{"compound": "Zr6P2O", "space_group": "C2/m", "method": "r2SCAN meta-GGA", "elastic stiffness constant C46 [GPa]": 4.1}
{"compound": "NH4V3O7", "space_group": "P-1", "method": "r2SCAN+U+rVV10", "elastic stiffness constant C24 [GPa]": -10.7, "elastic stiffness constant C25 [GPa]": -3.7, "elastic stiffness constant C26 [GPa]": -5.8, "elastic stiffness constant C34 [GPa]": -0.3, "elastic stiffness constant C35 [GPa]": -5.3, "elastic stiffness constant C36 [GPa]": -6.4}
{"compound": "Dy2Rh3Si5", "space_group": "C2/c", "method": "r2SCAN meta-GGA", "elastic stiffness constant C46 [GPa]": -8.3}
{"compound": "La2AlCrS6", "space_group": "P21/c", "method": "r2SCAN meta-GGA", "elastic stiffness constant C44 [GPa]": 56.9, "elastic stiffness constant C55 [GPa]": 43.1, "elastic stiffness constant C66 [GPa]": 39.3, "elastic stiffness constant C15 [GPa]": -3.5, "elastic stiffness constant C25 [GPa]": -2.2, "elastic stiffness constant C35 [GPa]": 5.7}
{"compound": "NiPdS4", "space_group": "C2/c", "method": "r2SCAN+rVV10", "elastic stiffness constant C44 [GPa]": 3.7, "elastic stiffness constant C55 [GPa]": 107, "elastic stiffness constant C66 [GPa]": 10.9, "elastic stiffness constant C15 [GPa]": 22.9, "elastic stiffness constant C25 [GPa]": -0.9, "elastic stiffness constant C35 [GPa]": 9.9}
{"compound": "K3(HF)2(HSO4)(SO4)", "space_group": "C2", "method": "r2SCAN meta-GGA", "elastic stiffness constant C46 [GPa]": -0.4}
{"compound": "D023 MnPd3", "space_group": "I4/mmm", "method": "r2SCAN meta-GGA", "elastic stiffness constant C11 [GPa]": 200, "elastic stiffness constant C12 [GPa]": 148, "elastic stiffness constant C13 [GPa]": 140, "elastic stiffness constant C33 [GPa]": 203, "elastic stiffness constant C44 [GPa]": 84.7, "elastic stiffness constant C66 [GPa]": 86.0}
{"compound": "Pd7Pt3", "space_group": "C2/m", "method": "r2SCAN meta-GGA", "elastic stiffness constant C11 [GPa]": 295, "elastic stiffness constant C12 [GPa]": 187, "elastic stiffness constant C13 [GPa]": 138, "elastic stiffness constant C22 [GPa]": 252, "elastic stiffness constant C23 [GPa]": 184, "elastic stiffness constant C33 [GPa]": 285}
{"compound": "Ca4Ag3Au", "space_group": "Pmm2", "method": "r2SCAN meta-GGA", "elastic stiffness constant C11 [GPa]": 48.6, "elastic stiffness constant C12 [GPa]": 33.4, "elastic stiffness constant C13 [GPa]": 32.2, "elastic stiffness constant C22 [GPa]": 66.1, "elastic stiffness constant C23 [GPa]": 37.8, "elastic stiffness constant C33 [GPa]": 60.4}
{"compound": "YbMgAu", "space_group": "Pnma", "method": "r2SCAN meta-GGA", "elastic stiffness constant C44 [GPa]": 35.8, "elastic stiffness constant C55 [GPa]": 22.3, "elastic stiffness constant C66 [GPa]": 36.4}
{"compound": "Zr3PdGa3", "space_group": "C2/m", "method": "r2SCAN meta-GGA", "elastic stiffness constant C46 [GPa]": -0.2}
{"compound": "double perovskite Ca2CrReO6", "method": "r2SCAN+U", "elastic stiffness constant C46 [GPa]": 0.8}
{"compound": "Cr5(PO4)4", "space_group": "P-1", "method": "r2SCAN+U", "elastic stiffness constant C11 [GPa]": 140, "elastic stiffness constant C12 [GPa]": 70.6, "elastic stiffness constant C13 [GPa]": 61.0, "elastic stiffness constant C22 [GPa]": 189, "elastic stiffness constant C23 [GPa]": 51.8, "elastic stiffness constant C33 [GPa]": 170}
{"compound": "Au3In2", "space_group": "P-3m1", "method": "r2SCAN meta-GGA", "remark": "elastically unstable", "elastic stiffness constant C11 [GPa]": 109, "elastic stiffness constant C12 [GPa]": 104, "elastic stiffness constant C13 [GPa]": 67.8, "elastic stiffness constant C33 [GPa]": 126, "elastic stiffness constant C44 [GPa]": 25.2, "elastic stiffness constant C14 [GPa]": -14.4}
{"compound": "NiPd6Au", "space_group": "P4/mmm", "method": "r2SCAN meta-GGA", "elastic stiffness constant C11 [GPa]": 217, "elastic stiffness constant C12 [GPa]": 162, "elastic stiffness constant C13 [GPa]": 160, "elastic stiffness constant C33 [GPa]": 213, "elastic stiffness constant C44 [GPa]": 77.1, "elastic stiffness constant C66 [GPa]": 70.7}
{"compound": "Sc4Mg5In", "space_group": "C2/m", "method": "r2SCAN meta-GGA", "elastic stiffness constant C46 [GPa]": -15.6}
{"compound": "Pt6Cu5Al", "space_group": "Cmmm", "method": "r2SCAN meta-GGA", "elastic stiffness constant C44 [GPa]": 104, "elastic stiffness constant C55 [GPa]": 101, "elastic stiffness constant C66 [GPa]": 100}
{"compound": "Ba2MgSb2", "space_group": "Cmc21", "method": "r2SCAN+rVV10", "elastic stiffness constant C11 [GPa]": 67.7, "elastic stiffness constant C12 [GPa]": 21.7, "elastic stiffness constant C13 [GPa]": 23.5, "elastic stiffness constant C22 [GPa]": 51.6, "elastic stiffness constant C23 [GPa]": 23.3, "elastic stiffness constant C33 [GPa]": 41.6}
{"compound": "Hf6PdBi2", "space_group": "P-62m", "method": "r2SCAN meta-GGA", "elastic stiffness constant C11 [GPa]": 205, "elastic stiffness constant C12 [GPa]": 97.3, "elastic stiffness constant C13 [GPa]": 84.1, "elastic stiffness constant C33 [GPa]": 176, "elastic stiffness constant C44 [GPa]": 76.3}
{"compound": "Se2S", "space_group": "P21", "method": "r2SCAN+rVV10", "elastic stiffness constant C44 [GPa]": 8.6, "elastic stiffness constant C55 [GPa]": 9.1, "elastic stiffness constant C66 [GPa]": 4.3, "elastic stiffness constant C15 [GPa]": -0.4, "elastic stiffness constant C25 [GPa]": 1.3, "elastic stiffness constant C35 [GPa]": 2.5}
{"compound": "gehlenite C2AS", "method": "r2SCAN meta-GGA", "elastic stiffness constant C11 [GPa]": 220, "elastic stiffness constant C12 [GPa]": 92.4, "elastic stiffness constant C13 [GPa]": 58.9, "elastic stiffness constant C33 [GPa]": 172, "elastic stiffness constant C44 [GPa]": 43.0, "elastic stiffness constant C66 [GPa]": 83.6}
{"compound": "TiNi2ZnAl4", "space_group": "I4/mmm", "method": "r2SCAN meta-GGA", "elastic stiffness constant C11 [GPa]": 240, "elastic stiffness constant C12 [GPa]": 67.3, "elastic stiffness constant C13 [GPa]": 92.3, "elastic stiffness constant C33 [GPa]": 224, "elastic stiffness constant C44 [GPa]": 99.0, "elastic stiffness constant C66 [GPa]": 92.3}
{"compound": "Gd3YO6", "space_group": "R-3", "method": "r2SCAN meta-GGA", "elastic stiffness constant C11 [GPa]": 231, "elastic stiffness constant C12 [GPa]": 87.8, "elastic stiffness constant C13 [GPa]": 113, "elastic stiffness constant C33 [GPa]": 192, "elastic stiffness constant C44 [GPa]": 57.7, "elastic stiffness constant C14 [GPa]": -0.5}
{"compound": "YAuAl", "space_group": "Pnma", "method": "r2SCAN meta-GGA", "elastic stiffness constant C11 [GPa]": 166, "elastic stiffness constant C12 [GPa]": 58.6, "elastic stiffness constant C13 [GPa]": 67.4, "elastic stiffness constant C22 [GPa]": 175, "elastic stiffness constant C23 [GPa]": 81.3, "elastic stiffness constant C33 [GPa]": 157}